Calculated properties

Ga2ScSr (P4/mmm, No. 123) by r2SCAN meta-GGA -> D(EF) 0.50 per eV per atom
Ga2CuAgTe3Se (Pc, No. 7) by r2SCAN+SOC (remark: doubtful: it includes the strain energy of another functional's geometry) -> energy measured from that of the P1 ordering with an unlike-pair fraction of 67% 29.60 meV/atom
Al2Li2SeTe3 (C2, No. 5) by r2SCAN meta-GGA -> calculated direct gap Eg,dir 2.798 eV
GaCoFeTa (F-43m, No. 216) by r2SCAN meta-GGA -> ⟨V_Bader⟩(Ta) 13.7 Å^3, ⟨V_Bader⟩(Fe) 12.7 Å^3, ⟨V_Bader⟩(Co) 12.8 Å^3, ⟨V_Bader⟩(Ga) 12.8 Å^3